Simulation summary

hexagonal HfNi6Zn (P-6m2, #187) was studied in GGA-PBEsol, where its magnetic moment per formula unit equals 0.35 μB.
monoclinic CrCl3·6H2O (C2/c, #15) was studied in r2SCAN+U+rVV10, where its total spin moment equals 3.00 μB per formula unit.
trigonal Hg4SeS3 (P3221, #154) was studied in r2SCAN+rVV10, where its net magnetisation per formula unit equals 0.00 μB.
Within r2SCAN+U, trigonal LiBaCuF6 (P312, #149) (remark: the magnetic order is undecided) is found to have a net magnetic moment of 0.00 μB per formula unit.
orthorhombic strontium cerate was studied in HSE, where its total spin moment equals 0.00 μB/formula unit.
Within r²SCAN, cubic Dy3Ni6Al2 (Im-3m, #229) (remark: 4f moments left out) is found to have a total magnetic moment of 0.00 μB per formula unit.
Within r²SCAN, hexagonal BaPt5 (P6/mmm, #191) is found to have a magnetic moment per formula unit of 0.00 μB.
tetragonal ErFe2Si2 (I4/mmm, #139) was studied in GGA-PBE (remark: 4f moments left out), where its total magnetic moment per formula unit equals 0.00 μB.
Within r2SCAN+rVV10, trigonal Ga2GeTe4 (P-3m1, #164) is found to have a magnetic moment of 0.00 μB/formula unit.
Within r²SCAN, orthorhombic Pd3CuGa (Cmcm, #63) is found to have a magnetic moment of 0.00 μB/formula unit.
zinc-blende cadmium selenide (F-43m, #216) was studied in HSE06+D3, where its total spin moment equals 0.00 μB per formula unit.
orthorhombic ZnAlNOF6 (Pnma, #62) was studied in r2SCAN+rVV10, where its net magnetisation per formula unit equals 0.00 μB.